Formula	Space group	Method	Enthalpy of formation [eV per atom]
CaMgO6Pt2	R3, no. 146	DFT-PBEsol	-1.50